Calculated properties

[optB88-vdW] Ru₂IrSi₃ [P4/mmm]: electronic DOS in a window of about ±0.4 eV centered on the Fermi energy = 0.537 states/eV per atom
[PET-MAD-S 1.6 (machine-learned potential)] K3AsS4 [I-43m]: E_form = -1.06 eV atom⁻¹
[r2SCAN+rVV10] Ba₇Ga₄As₉ [Pmmn] (remark: metallic, and in good metals electrons carry most of the heat): B/G ratio = 1.95, longitudinal sound velocity v_L = 3.67 km s⁻¹, shear wave velocity = 2.02 km s⁻¹, average sound speed v_avg = 2.26 km s⁻¹, θ_Debye = 218 K, minimum lattice thermal conductivity = 0.45 W m⁻¹ K⁻¹
[PBEsol] ScHf₃Zr₂ [P6̄2m] (remark: without LO-TO splitting): ω_max(Γ) = 218 cm^-1
[r2SCAN+rVV10] Al(HPO₄)(H₂PO₄)·4H₂O [P2₁]: electron effective mass along an axis tilted 5 degrees from [101̄] = 0.49 mₑ, effective electron mass in the b direction = 0.50 mₑ, electron effective mass along an axis tilted 3 degrees from [101] = 0.51 mₑ
[r²SCAN] Sr3CdTa2O9 [C2]: shortest Ta–O bond length = 1.90 angstrom, shortest Cd–O bond length = 2.22 angstrom, shortest Sr–O bond length = 2.48 angstrom
[r²SCAN] La₂Ir₄CuP₃ [P4̄m2]: total DOS at the Fermi energy calculated with SOC = 0.33 per eV per atom, atomization energy per atom with SOC = 5.69 eV atom⁻¹
[r²SCAN] YScPd₄Ga₂ [P6̄m2] (remark: metallic, and in good metals electrons carry most of the heat): B/G ratio = 3.36, longitudinal sound velocity v_L = 4.60 km s⁻¹, shear wave velocity = 2.12 km s⁻¹, average sound speed v_avg = 2.39 km s⁻¹, θ_Debye = 273 K, minimum lattice thermal conductivity = 0.72 W m⁻¹ K⁻¹
[HSE06] CuAu-I ordered InGaAs2 [P-4m2], Si on Ga's site next to Sn on In's site, an ordered alloy: net magnetic moment of the defect with charge +2 = 0 μ_B
[r2SCAN+rVV10] AlPoBr [P2₁/c], at T = 600 K: median free path of the heat carriers = 7.0 nm, median velocity of the phonons responsible for heat conduction = 1.3 km s⁻¹, median lifetime of heat-carrying phonons = 4.9 ps
[AM05] SrCdZn₂In [Imm2]: electronic DOS in a window of about ±0.2 eV centered on the Fermi energy = 0.453 states/eV per atom
[r2SCAN with HSE06's shift] a-AlBSiOxNy (Al:B:Si = 49:39:12, O:N = 65:35) (remark: a learned potential made the glass): calculated optical band gap (Tauc) = 5.179 eV, n (λ = 633 nm) = 1.758
[r²SCAN] HfTi4Mo3 [R-3m], (10-17) surface: γ_surf = 2.28 J m⁻²
[r2SCAN+rVV10] ordered Bi₂Se₁.₅S₁.₅ [Pmc2₁]: bulk modulus of elasticity = 33.5 GPa
[r²SCAN] La₂AgCuO₂Te₂ [P4̄m2]: wavenumber of the highest-lying longitudinal polar phonon = 504 cm^-1
[HSE06, with r2SCAN's spin-orbit correction] BaCeN₂ [P6₃/mmc]: calculated energy gap of the photodiode's absorbing layer = 1.51 eV
[r2SCAN+rVV10] Cs2HfCl8 [C2/m]: convex hull distance ΔE_hull = 52 meV per atom, cohesive energy = 3.66 eV atom⁻¹, crystallographic density D_x = 3.37 g/cc, energy of formation including the spin-orbit interaction = -1.960 eV atom⁻¹
[r²SCAN] LaPdGeP [P4/nmm]: 11 component of the elastic stiffness tensor in Voigt notation = 136 GPa, 12 component of the elastic stiffness tensor in Voigt notation = 73.3 GPa, 13 component of the elastic stiffness tensor in Voigt notation = 52.8 GPa, 33 component of the elastic stiffness tensor in Voigt notation = 149 GPa, 44 component of the elastic stiffness tensor in Voigt notation = 31.4 GPa, 66 component of the elastic stiffness tensor in Voigt notation = 54.9 GPa
[r²SCAN] Ag₂ZnGeSe₂S₂ [Pmn2₁], (010) face: γ_surf = 0.19 J m⁻²
[r2SCAN with HSE06 band edges] ordered Hf₀.₅Zr₀.₅O₂ [P4̄m2], interstitial Zr (Zrᵢ), Δμ at the growth limit of lowest defect ΔH_f (remark: further charges may be stable): formation energy at the VBM for charge state +1 = -0.56 eV, formation energy at the VBM for charge state 0 = 3.80 eV
[HSE06] double perovskite Mn₂CrSbO₆, (010) face, terminated by 2 O, with MnO beneath, from the bulk band edges: valence band maximum below the vacuum level = 6.25 eV
[r2SCAN shifted to the HSE06 gap] FrSc(CO₃)₂ [C2/c]: static refractive index n(0) = 1.68, clamped-ion dielectric permittivity ε(∞) = 2.83, 589 nm refractive index = 1.70, long-wavelength birefringence = 0.100, 589 nm birefringence = 0.106, ν_d = 49
[r2SCAN+U] RbLiUBr5 [C2/c]: magnetic moment per atom = 0.38 Bohr magnetons per atom
[r²SCAN] orthorhombic-I ZrO₂: effective mass of electrons along the crystallographic a axis = 1.0 mₑ, effective electron mass in the b direction = 1.2 mₑ, electron effective mass along the c axis = 4.9 mₑ